Computed values

Compound  Symmetry  Case  Functional  Remark  Result  experiment
Ni₄Au₂Si₇  C2/m  -  DFT-r2SCAN  -  crystal density 7.65 g/cc; energy relative to competing phases -3 meV atom⁻¹; E_coh per atom 4.81 eV atom⁻¹; total density of states (TDOS) at E_F 0.14 per eV per atom  -
MgGeS3  R-3  -  DFT (LDA)  -  average electron effective mass 0.45 m₀  -
ScInYN3  P3m1  -  DFT-PBEsol  -  crystal density 6.372 g/cc; mean nearest-neighbour distance 2.304 angstrom; a-axis length 3.319 angstrom; c 7.942 angstrom; avg. NN distance at the Y site (6 neighbors) 2.369 angstrom  -
RbBrClF  P21/m  -  r2SCAN+rVV10  -  E_form -1.58 eV atom⁻¹  -
rock-salt TiC  Fm3̄m  -  DFT-r2SCAN  -  room-temperature resistivity 11.8 uOhm cm  resistivity 70 μΩ cm (ceramic, 293 K)
RbMn₂CrO₆  C2/m  -  DFT-r2SCAN  -  atomic volume 12.0 A^3/atom  -
Rb₂CrBrCl₃  Aea2  -  r2SCAN+U+rVV10  -  calculated minimum vertical gap between the valence and conduction bands 1.31 eV  -
AgCuAl  F4̄3m  -  DFT-r2SCAN  -  softest optical mode frequency at q = 0 (negative if unstable) 168.9 1/cm; electron-phonon coupling parameter 0.515; electron MFP at 300 K 11.82 nm  -
VSSe  -  isolated sheet, bilayer, 180° twist, Se on top of Se  PBE+D3(BJ)  doubtful  bilayer binding energy 0.623 J/m^2  -
2H-SiC  P63mc  -0.8% biaxial strain in the (11-20) plane  PBE0  -  calculated bandgap energy 3.89 eV  unstrained SiC (2H, P63mc): band gap 3.3 eV (indirect)
ScSb₃Se₂Te₄  Pm  -  GW (G0W0 from PBE)  -  calculated bandgap energy 0.86 eV  -
TiSiC2  R3m  -  DFT-PBEsol  -  calculated bandgap energy 1.22 eV  -
CaNi₃  R3̄m  -  DFT-PBE  -  max. atomic moment 0.40 μ_B; J_s 0.17 T; magnitude of the spin polarization at the Fermi level 44 %; min(E_non-FM) − E_FM 8 meV per magnetic atom  -
Sr₄Pb₄TeBr₁₄  Imm2  -  HSE06+D3  -  calculated bandgap energy 2.97 eV  -
NaLaS₂  R3̄m  -  r2SCAN+rVV10  -  static ε_r 13.4  -
Ce₂CoIn₈  P4/mmm  -  DFT-r2SCAN  -  crystal density 7.87 g/cc; energy relative to competing phases -9 meV atom⁻¹; E_coh per atom 3.31 eV atom⁻¹; total density of states (TDOS) at E_F 0.51 per eV per atom  -
CuAuS  Cmcm  -  DFT-r2SCAN  -  crystal density 8.73 g/cc; E_coh per atom 3.57 eV atom⁻¹  -
GaAs (dopant: Zn, doping density: 10^17/cm³, growth: 875 °C at anion share 0.45)  -  -  Ours   (r2SCAN)  -  log₁₀(p/cm⁻³) 16.98; decimal logarithm of the solubility in atoms per cubic centimetre 20.62; supersaturation (μ − μ_sat) -1.49 eV  -
D022 TiAl₃  I4/mmm  uniaxial strain ε = +0.8% along [001]  DFT-r2SCAN  -  atomic volume 15.7 A^3/atom  -
InYAl₂N₄  P4̄2m  ε_biax = +0.5% in the (110) plane  DFT-PBE  -  atomic volume 13.7 A^3/atom  -
NbMoCo₆  P6̄m2  -  DFT-PBEsol  -  softest optical mode frequency at q = 0 (negative if unstable) 139.0 1/cm; phonon contribution to the basal-plane electrical resistivity at 300 K 16.74 uOhm cm; e-ph resistivity at 300 K (I ∥ c) 11.46 uOhm cm; electron-phonon coupling parameter 0.214; electron MFP at 300 K 8.416 nm  -
K2O2  Cmce  no spin  DFT-r2SCAN  -  E_form -1.18 eV atom⁻¹  K2O2 (Cmce): formation enthalpy -494.1 kJ/mol (298.15 K)
HfSTe  -  isolated sheet  PBE+D3(BJ)  -  N(E) within ~0.2 eV of E_F 0.224 states/eV per atom  -
CuAu-ordered Ga₀.₅Al₀.₅As  -  -  PET-OMat-S (machine-learned potential)  -  softest optical mode frequency at q = 0 (negative if unstable) 84.23 1/cm; isotropic average of the lattice thermal conductivity tensor at 300 K 34.60 W m-1 K-1; lattice contribution to the thermal conductivity normal to the c axis at 300 K 35.75 W m-1 K-1; c-axis κ_lat at 300 K 32.28 W m-1 K-1; direction-averaged lattice contribution to the thermal conductivity at 300 K with every element isotopically pure 35.12 W m-1 K-1  Ga0.5Al0.5As (alloy, F-43m): thermal conductivity 11 W/(m K) (alloy)
SnCO₄  C2  at 7.5 GPa  TPSS  -  calculated lowest direct bandgap 1.458 eV  -
NaNbO3  R3c  -  DFT (LDA)  -  energy per atom referenced to the Pm3̄m structure -41.60 meV atom⁻¹  -
cubic SrCl₂  -  ε_biax = +2% in the (001) plane  GW (G0W0 from LDA)  -  calculated bandgap energy 7.49 eV  unstrained SrCl2 (Fm-3m): band gap 7.5 eV
Ca₃FeSnO₆  R3̄c  -  r2SCAN+U  the magnetic order is undecided  magnetic moment per atom 0.00 μB per atom  -
hafnon (HfSiO₄)  -  -  DFT-r2SCAN  -  magnetic moment per atom 0.00 μB per atom  -
NaVH₄  P2₁/m  -  DFT-r2SCAN  -  E_form -0.15 eV atom⁻¹  -
(001) B20 CoSi surface  -  4.4 Å slab  DFT-PBE  -  surface energy σ 1.87 J/m^2  -
Cs2BrCl5  R-3m  -  r2SCAN+rVV10  -  magnetic moment per atom 0.00 μB per atom  -